lanthanum hafnium aluminum oxide glass (Hf/(La+Hf+Al) = 0.29, Al/(La+Hf+Al) = 0.12) was studied in r2SCAN+rVV10 (remark: a learned potential made the glass), where its mass density (ρ) equals 6.828 g/cm^3, its E-modulus equals 101.361 GPa, its average number of nearest neighbors per cation equals 6.298, its mean bond distance equals 2.321 Å and its energy of formation ΔE_f equals -3.697 eV/atom.